Calculated properties

| Compound | Space group | Method | Result |
|---|---|---|---|
| Zr2SbI2 | P-3m1 | PBE | unit cell volume 169.7 Å³; number of atoms in the cell 5; volume per atom 33.93 Å³ |
| Y12PdBi6Se5 | C2/m | r2SCAN | volume of the conventional unit cell 1332 Å³; number of formula units Z 2; volume per atom 27.75 Å³ |
| Te4Sb3AsI4 | Cm | SevenNet-l3i5+D3(BJ) (machine-learned potential) | unit cell volume (24 atoms) 833.3 Å³ |
| BaZrSn2O7 | C2 | SevenNet-0 (machine-learned potential) | volume of the unit cell (22 atoms) 373.8 Å³; volume per atom 16.99 Å³ |
| CaFeON | C2 | r2SCAN | unit cell volume 209.6 Å³; number of atoms in the cell 16 |
| Cd3Al3SbAs2Se3 | No. 8 | PBEsol | unit cell volume (Z = 2) 628.1 Å³ |
| zincblende AlP | No. 216 | PBE | unit cell volume (Z = 4) 167.4 Å³; volume per atom 20.93 Å³ |
| Mn16GaGe | No. 12 | HSEsol | unit cell volume (Z = 2) 374.4 Å³ |
| PbRuTeO6 | No. 149 | MACE-MPA-0 (machine-learned potential) | cell volume V (Z = 1) 134.4 Å³; volume per atom 14.94 Å³ |
| Mg3SeTe2 | No. 8 | PET-OMat-S+D3(BJ) (machine-learned potential) | volume of the conventional unit cell (12 atoms) 365.2 Å³ |
| Sr2CuO3 | No. 71 | PET-OMAD-S (machine-learned potential) | conventional cell volume (12 atoms) 170.2 Å³; volume per atom 14.18 Å³ |
| WAl5 | No. 182 | EAM (force field) | cell volume V (12 atoms) 202.6 Å³ |
| ScTaS4 | No. 10 | r2SCAN+D3(BJ) | volume of the unit cell (6 atoms) 126.3 Å³ |
| AlPS2Te2 | No. 1 | PET-OMAD-S (machine-learned potential) | conventional cell volume 164.1 Å³; number of atoms in the cell 6; volume per atom 27.35 Å³ |
| HfWSi4 | No. 38 | PBE | unit-cell volume 184.0 Å³; number of formula units Z 2; volume per atom 15.33 Å³ |
| LiRh2Al | No. 225 | r2SCAN | unit cell volume 202.4 Å³; number of atoms in the cell 16 |
| gamma-Nb4N3 | I4/mmm | PBEsol | unit cell volume 163.3 Å³; number of atoms in the cell 14; volume per atom 11.66 Å³ |
| In3TiSn2O6 | No. 12 | PBEsol | unit cell volume 719.9 Å³; number of formula units Z 4; volume per atom 15.00 Å³ |
| PbTiO2S | Pmm2 | PBEsol | cell volume (5 atoms) 79.52 Å³ |
| InGaP2 | No. 8 | PET-OMat-S (machine-learned potential) | volume of the unit cell (24 atoms) 566.1 Å³; volume per atom 23.59 Å³ |
| Li3ScF6 | No. 165 | PBE0 | unit cell volume 641.4 Å³; number of formula units Z 6; volume per atom 10.69 Å³ |
| MnCu4Hg5 | No. 123 | r2SCAN | volume of the unit cell (10 atoms) 167.2 Å³; volume per atom 16.72 Å³ |
| ScZrCo2 | No. 225 | r2SCAN | unit cell volume 255.5 Å³; number of formula units Z 4 |
| CaGdAu2 | No. 225 | r2SCAN | volume of the unit cell 374.4 Å³; number of atoms in the cell 16; volume per atom 23.40 Å³ |